hexagonal TaInS2 [P6_3/mmc, hexagonal]; r²SCAN+rVV10; conventional cell volume (8 atoms) 160.6 Å³; volume per atom 20.07 Å³
monoclinic AlGa3PSb3 [Cm, monoclinic]; PET-MAD-S 1.6 (machine-learned potential); conventional cell volume 427.0 Å³; number of formula units Z 2
tetragonal ordered Mo0.5W0.5O3 [P4mm, tetragonal]; DFT-r2SCAN; conventional cell volume 112.5 Å³; number of atoms in the cell 8; volume per atom 14.07 Å³
trigonal InVNbC [P-3m1, trigonal]; DFT-r2SCAN; conventional cell volume (8 atoms) 117.2 Å³
zinc blende InSb; DFT-HSE06; conventional cell volume 280.1 Å³; number of atoms in the cell 8
monoclinic Mo2NbS4 [C2/m, monoclinic]; DFT-r2SCAN; conventional cell volume (Z = 2) 234.5 Å³; volume per atom 16.75 Å³
ErAlF6 [Fm-3m]; r²SCAN+rVV10; conventional cell volume (Z = 4) 487.4 Å³
trigonal Be2MgP2 [P-3m1, trigonal]; DFT-r2SCAN; conventional cell volume 71.25 Å³; number of atoms in the cell 5